Simulation summary

Q: What does r²SCAN+rVV10 give for Ba3In2P4 in #58?
A: The rms displacement of P along the a axis at 298 K is 0.112 Å, the square root of the b-axis mean-square displacement of P at 298 K is 0.093 Å and the rms thermal displacement of P atoms parallel to c at 298 K is 0.095 Å.

Task: estimate the r2SCAN meta-GGA result for LaThSc2Bi2Sb2 in #166.
Answer: enthalpy of formation -1.06 eV/atom